We ran r2SCAN+rVV10 with HSE06 band edges on a substitutional Li impurity at the Hg site in CdHg3S4 [Pmn21, No. 31] (2a site, fractional coordinates 0, 0.17, 0, growth limit where the defect forms most readily) and found that its charge-state +1 formation energy (E_F at the VB maximum) is 0.90 eV, its charge-state 0 formation energy (E_F at the VB maximum) is 0.79 eV and its charge-state -1 formation energy (E_F at the VB maximum) is 0.82 eV.
When a Si-on-Mg antisite in HP-clinoenstatite MgSiO3 (4e site at (0, 0.1, 0.25), most favorable growth conditions for the defect) is calculated with r2SCAN with HSE06 band edges (remark: further charges may be stable), the charge-state +2 formation energy (E_F at the VB maximum) is -5.13 eV and the charge-state 0 formation energy (E_F at the VB maximum) is 4.47 eV.
When a vacancy on the F sublattice in Bi4AgF13 [I-4, No. 82] (at (0.07, 0.36, 0.89), Wyckoff 8g, synthesis conditions most conducive to this defect) is calculated with r2SCAN with HSE06 band edges (remark: further charges may be stable), the charge-state +1 formation energy (E_F at the VB maximum) is -1.37 eV, the charge-state 0 formation energy (E_F at the VB maximum) is 2.76 eV and the charge-state -1 formation energy (E_F at the VB maximum) is 6.20 eV.
We ran r2SCAN with HSE06 band edges on a substitutional N impurity at the O site in Ti2BaO5 [Pnma, No. 62] (4c site (0.33, 0.25, 0.07), most favorable growth conditions for this defect) (remark: further charges may be stable) and found that its charge-state +3 formation energy (E_F at the VB maximum) is -2.66 eV, its charge-state +2 formation energy (E_F at the VB maximum) is -0.95 eV, its charge-state +1 formation energy (E_F at the VB maximum) is 0.55 eV, its charge-state 0 formation energy (E_F at the VB maximum) is 2.36 eV and its charge-state -1 formation energy (E_F at the VB maximum) is 4.36 eV.
We ran r2SCAN+rVV10 with HSE06 band edges on a Te-on-Sn antisite in Sn3TeSe8 [R-3m, No. 166] (Δμ at the growth limit of lowest defect ΔH_f) (remark: further charges may be stable; Its formation energy is below zero at every Fermi level, so either the crystal takes up this defect in bulk, or a competing phase that would limit it isn't listed) and found that its charge-state 0 formation energy (E_F at the VB maximum) is -0.14 eV.
When a substitutional Se impurity at the S site in skutterudite Co2Ge3S3 (at (0.05, 0.45, 0.1), Wyckoff 18f, defect E_form minimized over allowed chemical potentials) is calculated with r2SCAN with HSE06 band edges, the charge-state 0 formation energy (E_F at the VB maximum) is 0.08 eV.
We ran r2SCAN with HSE06 band edges on interstitial Ca in antiperovskite Ca3BiN [Pm-3m] (in the growth that favours it most) (remark: further charges may be stable) and found that its charge-state +2 formation energy (E_F at the VB maximum) is 2.65 eV, its charge-state +1 formation energy (E_F at the VB maximum) is 3.67 eV and its charge-state 0 formation energy (E_F at the VB maximum) is 4.71 eV.
We ran r2SCAN with HSE06 band edges on a vacancy on the Se sublattice in Sc2Se3O10 [P21/c, No. 14] (Wyckoff position 4e at (0.29, 0.1, 0.05), chemical potentials fixed by the host's decomposition products) and found that its charge-state +2 formation energy (E_F at the VB maximum) is 1.39 eV, its charge-state +1 formation energy (E_F at the VB maximum) is 1.57 eV, its charge-state 0 formation energy (E_F at the VB maximum) is 3.71 eV, its charge-state -1 formation energy (E_F at the VB maximum) is 6.25 eV and its charge-state -2 formation energy (E_F at the VB maximum) is 9.47 eV.
When the Li self-interstitial in ScLiO2 [I41/amd, No. 141] (Δμ at the growth limit of lowest defect ΔH_f) is calculated with r2SCAN with HSE06 band edges (remark: further charges may be stable), the charge-state +1 formation energy (E_F at the VB maximum) is -3.41 eV and the charge-state 0 formation energy (E_F at the VB maximum) is 1.86 eV.
We ran r2SCAN with HSE06 band edges on a substitutional La impurity at the Ca site in alpha-AlCaF5 (Δμ at the growth limit of lowest defect ΔH_f) (remark: further charges may be stable) and found that its charge-state +1 formation energy (E_F at the VB maximum) is -5.74 eV, its charge-state 0 formation energy (E_F at the VB maximum) is 3.03 eV and its charge-state -1 formation energy (E_F at the VB maximum) is 11.32 eV.
When interstitial H in chalcostibite CuSbS2 [Pnma] (in the growth that favours it most) is calculated with r2SCAN+rVV10 with HSE06 band edges, the charge-state +1 formation energy (E_F at the VB maximum) is 0.66 eV, the charge-state 0 formation energy (E_F at the VB maximum) is 2.04 eV and the charge-state -1 formation energy (E_F at the VB maximum) is 2.78 eV.
We ran r2SCAN with HSE06 band edges on a substitutional As impurity at the Se site in CuLaSe2 [P21/c, No. 14] (4e site at (0.41, 0.11, 0.72), most favorable growth conditions for the defect) (remark: further charges may be stable) and found that its charge-state -1 formation energy (E_F at the VB maximum) is 1.61 eV.